DFT results

Task: estimate the vdW-DF3-opt1 result for the La-Cu-Pd-Au compound LaCuPdAu in Pmmm, #47.
Answer: unit-cell volume 77.78 Å³ and number of atoms in the cell 4

Task: estimate the HSE06 result for the Co-Ni-In compound Co2NiIn in P4/mmm, #123.
Answer: cell volume 55.18 Å³, number of formula units Z 1 and volume per atom 13.79 Å³

Task: estimate the MACE-MPA-0 (machine-learned potential) result for the Ti-Rh-Ag compound Ti4RhAg in P4/mmm, #123.
Answer: cell volume (Z = 1) 98.06 Å³

Q: What does r²SCAN give for the Mg-Ti-Rh compound Mg3TiRh4 in P4/mmm, #123?
A: The unit cell volume (8 atoms) is 116.7 Å³.

Task: estimate the PBEsol result for CsKS2 in P-62m.
Answer: unit-cell volume 413.0 Å³ and number of atoms in the cell 12

Task: estimate the PET-OMAD-S (machine-learned potential) result for the titanium copper boride Ti3CuB4 in Pmmm, #47.
Answer: conventional cell volume 77.94 Å³, number of formula units Z 1 and volume per atom 9.742 Å³

Task: estimate the PBEsol result for FeCuS3 in R-3.
Answer: cell volume V (hexagonal axes, Z = 6) 441.8 Å³ and volume per atom 14.73 Å³

Q: What does PET-OMAD-S (machine-learned potential) give for PbGeSi14 in P-42m, #111?
A: The volume of the conventional unit cell (Z = 1) is 337.9 Å³.

Task: estimate the BLYP result for scandium aluminate perovskite.
Answer: volume of the unit cell (Z = 4) 195.0 Å³

Q: What does SevenNet-l3i5 (machine-learned potential) give for the scandium indium aluminum oxide ScIn2AlO6 in R3, #146?
A: The cell volume V (hexagonal axes, 30 atoms) is 350.3 Å³.

Task: estimate the r²SCAN result for the Y-Ag-Bi compound Y6AgBi2 in P-62m, #189.
Answer: cell volume (9 atoms) 263.6 Å³ and volume per atom 29.29 Å³

Q: What does r²SCAN give for Ga3In3P2As4 in P3m1, #156?
A: The unit-cell volume is 296.4 Å³ and the number of atoms in the cell is 12.

Task: estimate the r²SCAN result for Sc6GeC2S3 in C2/m.
Answer: cell volume V 400.8 Å³ and number of formula units Z 2

Q: What does PBEsol give for the Ta-Nb-Ni-Pd compound Ta2Nb2NiPd in P4mm, #99?
A: The conventional cell volume (Z = 1) is 95.25 Å³.

Task: estimate the SevenNet-l3i5 (machine-learned potential) result for KCuCl3 in Pm-3m.
Answer: cell volume 114.1 Å³ and number of atoms in the cell 5

Q: What does r²SCAN give for the zirconium iridium germanide ZrIrGe in Pnma, #62?
A: The cell volume (Z = 4) is 201.3 Å³.

Task: estimate the PET-OMat-S (machine-learned potential) result for Fe6AlGe in P4/mmm.
Answer: volume of the unit cell (Z = 1) 96.88 Å³

Task: estimate the PBEsol result for ZnScPO in P4/nmm, #129.
Answer: unit cell volume (8 atoms) 114.5 Å³

Task: estimate the HSE06 result for the barium strontium palladium telluride BaSr3Pd4Te4 in C2, #5.
Answer: volume of the unit cell 666.9 Å³, number of formula units Z 2 and volume per atom 27.79 Å³

Task: estimate the PET-OMAD-S (machine-learned potential) result for MoNb5C3B3 in P3m1, #156.
Answer: cell volume (Z = 1) 135.5 Å³

Task: estimate the r²SCAN result for the hafnium indium oxide Hf2InO in R3m, #160.
Answer: volume of the unit cell (hexagonal axes, 12 atoms) 200.6 Å³

Q: What does r²SCAN give for RuCu3Si3 in P-1?
A: The volume of the unit cell (70 atoms) is 900.9 Å³.

Q: What does r²SCAN give for the sodium scandium hafnium nitride NaSc6Hf2N9 in R3m, #160?
A: The volume of the unit cell (hexagonal axes) is 638.8 Å³ and the number of atoms in the cell is 54.

Q: What does PBEsol give for the Li-Ni compound LiNi5 in P-62m, #189?
A: The cell volume V (6 atoms) is 62.52 Å³.